Computed values

r2SCAN predicts that UPdSb2 (P4/nmm) has a density of 10.30 g/cm³, an energy above competing phases of 5 meV/atom, a cohesive energy of 4.30 eV/atom and a states at Fermi level of 0.68 per eV per atom.
r2SCAN predicts that La3YSc4O12 (Pm) has a largest longitudinal e of 0.43 C/m², a largest longitudinal d of 2.0 pC/N, a largest shear d of 4.4 pC/N, a size of hydrostatic d of 1.0 pC/N, a largest longitudinal g of 7.8 mV m/N and a largest thickness coupling k2 of 0.3 %.
r2SCAN+U gives In2PuCl6 (P2_1/c) an electrons per atom (filled shells, In 5s) of 1.9, a band centre from the valence band top (filled shells, In 5s) of -1.57 eV, an electrons per atom (filled shells, In 5p) of 0.7, an electrons per atom (filled shells, Pu 6d) of 2.2, an electrons per atom (filled shells, Pu 5f) of 4.8 and a band centre from the valence band top (filled shells, Pu 5f) of -2.29 eV.
PBEsol predicts that Sr2Mg2SiGe (Pmc2_1) has a transverse speed of sound in a polycrystal of 3.097 km/s and an elastic Debye temperature of 348.5 K.